{"compound": "Hf2TiGa", "space_group": "P4/mmm, tetragonal", "method": "r²SCAN", "remark": "metallic, and in good metals electrons carry most of the heat", "electronic thermal conductivity by Wiedemann Franz at 300 K (PBEsol) [W/(m K)]": 22, "bulk over shear modulus": 1.79, "longitudinal sound speed [km/s]": 4.21, "transverse sound speed [km/s]": 2.38, "mean sound speed [km/s]": 2.65, "Debye temperature [K]": 298, "minimum lattice thermal conductivity [W/(m K)]": 0.71}
{"compound": "Mg14GaSi", "space_group": "Amm2, orthorhombic", "method": "r²SCAN", "interband ε2 (0.5 eV)": 199, "interband ε2 (0.75 eV)": 146, "interband ε2 (1 eV)": 79, "interband ε2 (1.25 eV)": 49, "interband ε2 (1.5 eV)": 30, "interband ε2 (2 eV)": 15}
{"compound": "Ni6GaSb", "space_group": "P4/mmm, tetragonal", "method": "r²SCAN", "mean Bader basin volume (Ni) [Å³]": 11.2, "mean Bader basin volume (Ga) [Å³]": 11.2, "mean Bader basin volume (Sb) [Å³]": 15.7}
{"compound": "La2Zn5Si3", "space_group": "P-4m2, tetragonal", "method": "r²SCAN", "plasma frequency [eV]": 2.69, "rms Fermi velocity [×10⁵ m/s]": 4.04, "resistivity times mean free path [×10⁻¹⁶ Ω m²]": 30.0, "lowest plasma frequency [eV]": 2.33, "highest plasma frequency [eV]": 2.85, "resistivity times mean free path along best axis [×10⁻¹⁶ Ω m²]": 26.7}